At the PBEsol+U level, rhombohedral La2NiMnO6 (R-3) shows a highest polar LO phonon frequency of 672 1/cm. According to r2SCAN+rVV10, In3TeSe3 (R-3) has an averaged In self-IFC of 98 N/m, an averaged Te self-IFC of 68 N/m and an averaged Se self-IFC of 101 N/m. At the r²SCAN level, Sn4GaTlK2 (Cc) (temperature: 300) shows a κL along the highest-κ direction at room temperature (r2SCAN, BTE) of 0.93 W m⁻¹ K⁻¹, an isotropic average of the lattice thermal conductivity tensor at room temperature without isotopic disorder (phonon Boltzmann equation, r2SCAN meta-GGA) of 0.85 W m⁻¹ K⁻¹, a four-phonon scattering fraction for heat-carrying modes at room temperature from the Boltzmann transport equation with r2SCAN of 8.9 %, a MFP below which phonons contribute 50% of κ_lat at room temperature (r²SCAN, BTE) of 64.4 nm, a κph,a (300 K, r2SCAN BTE) of 0.93 W m⁻¹ K⁻¹ and a BTE-calculated b-direction phonon thermal conductivity κph at room temperature in r2SCAN of 0.82 W m⁻¹ K⁻¹. According to r²SCAN, the (103) surface of SrAu2Ge2 (I4/mmm) (ending in Au over Ge) has a surface energy of 0.61 J/m2.